First-principles data

BaS2O7 in P-1, N on O's site, site 2i at 0.17 0.52 0.83, in the growth that favours it most | r²SCAN with HSE06 band edges | ΔH_f (E_F = E_VBM + E_g/2): 2.22 eV
NiSe2 bilayer | r²SCAN+rVV10 | normal stiffness: 113 GPa/nm | tangential interface stiffness (K_t): 26.9 GPa/nm | vertical distance between the layers' facing surface atoms: 2.55 Å